Simulation summary

| compound | space group | system | functional | result |
|---|---|---|---|---|
| orthorhombic CaGeSe2 | Pmn21, no. 31 | at T = 300 K | r2SCAN+rVV10 | median speed (heat carriers along the worst direction) 1.6 km/s; median lifetime (heat carriers along the worst direction) 3.0 ps |
| monoclinic zirconium selenite | P21/c, no. 14 | at T = 300 K | r²SCAN | median speed (heat carriers) 1.8 km/s |
| V2Te2O7F2 | P-1 | at 300 K | r2SCAN+U+rVV10 | median speed (heat carriers) 2.5 km/s |
| monoclinic MnCr2Se4 (manganese chromium selenide) | C2/m, no. 12 | at T = 600 K | r²SCAN | median speed (heat carriers along the best direction) 1.7 km/s; median lifetime (heat carriers along the best direction) 3.7 ps |
| ThTe3 | P21/m | at 600 K | r2SCAN+rVV10 | median speed (heat carriers along the best direction) 1.2 km/s; median lifetime (heat carriers along the best direction) 9.0 ps |
| orthorhombic stannous sulfide | Pnma, no. 62 | at T = 300 K | r2SCAN+rVV10 | median speed (heat carriers along the best direction) 1.2 km/s; median lifetime (heat carriers along the best direction) 8.4 ps |
| Ba2SrGa2As4 | C2/m | at 300 K | r2SCAN+rVV10 | median speed (heat carriers along the worst direction) 1.4 km/s; median lifetime (heat carriers along the worst direction) 12 ps |
| rhombohedral RbPt2S3 (rubidium platinum sulfide) | R-3m, no. 166 | at T = 600 K | r²SCAN | median speed (heat carriers along the worst direction) 1.1 km/s; median lifetime (heat carriers along the worst direction) 10 ps |
| monoclinic silicon ditelluride | P21/c, no. 14 | at T = 600 K | r2SCAN+rVV10 | median speed (heat carriers along the worst direction) 0.88 km/s; median lifetime (heat carriers along the worst direction) 8.0 ps |
| trigonal Sc2CF2 | P-3m1, no. 164 | at T = 600 K | r2SCAN+rVV10 | median speed (heat carriers along the best direction) 3.4 km/s; median lifetime (heat carriers along the best direction) 1.1 ps |
| orthorhombic ordered GeSe0.5S0.5 | Pmc21, no. 26 | at T = 300 K | r2SCAN+rVV10 | median speed (heat carriers along the best direction) 1.7 km/s; median lifetime (heat carriers along the best direction) 12 ps |
| monoclinic CsTi2Cl7 (cesium titanium chloride) | P21/m, no. 11 | at T = 600 K | r2SCAN+U+rVV10 | median speed (heat carriers along the best direction) 1.3 km/s; median lifetime (heat carriers along the best direction) 1.1 ps |
| tetragonal LaPaN2Te | I4mm, no. 107 | at T = 600 K | r²SCAN | median speed (heat carriers along the worst direction) 1.8 km/s; median lifetime (heat carriers along the worst direction) 9.1 ps |
| orthorhombic yttrium polyphosphate | C2221, no. 20 | at T = 300 K | r²SCAN | median speed (heat carriers) 2.2 km/s |
| YbBi2O4Cl | P4/mmm | at 300 K | r²SCAN | median speed (heat carriers along the worst direction) 1.3 km/s; median lifetime (heat carriers along the worst direction) 32 ps |
| monoclinic Na2SrMg(PO4)2 | C2/c, no. 15 | at T = 300 K | r²SCAN | median speed (heat carriers) 2.7 km/s |
| rhombohedral iron tribromide | R-3, no. 148 | at T = 600 K | r2SCAN+U+rVV10 | median speed (heat carriers along the worst direction) 1.3 km/s; median lifetime (heat carriers along the worst direction) 8.5 ps |
| orthorhombic Na2Pd3O4 (sodium palladium oxide) | Immm, no. 71 | at T = 600 K | r²SCAN | median speed (heat carriers along the worst direction) 1.9 km/s; median lifetime (heat carriers along the worst direction) 8.0 ps |
| hexagonal KCr3Se3 (potassium chromium selenide) | P63/m, no. 176 | at T = 300 K | r²SCAN | median speed (heat carriers along the best direction) 1.7 km/s; median lifetime (heat carriers along the best direction) 5.4 ps |
| WTe2 | P-6m2 | at 300 K | r2SCAN+rVV10 | median speed (heat carriers along the worst direction) 1.2 km/s; median lifetime (heat carriers along the worst direction) 160 ps |
| monoclinic diarsenic triselenide | P21/c, no. 14 | at T = 600 K | r2SCAN+rVV10 | median speed (heat carriers along the best direction) 1.3 km/s; median lifetime (heat carriers along the best direction) 5.1 ps |
| CsCoCl3 | P63/mmc | at 300 K | r2SCAN+U+rVV10 | median speed (heat carriers along the best direction) 2.3 km/s; median lifetime (heat carriers along the best direction) 3.0 ps |
| monoclinic potassium lanthanum tetraphosphate | P21, no. 4 | at T = 300 K | r²SCAN | median speed (heat carriers) 2.5 km/s |
| K2Cu2ThS4 | C2/m | at 300 K | r²SCAN | median speed (heat carriers along the best direction) 1.7 km/s; median lifetime (heat carriers along the best direction) 6.2 ps |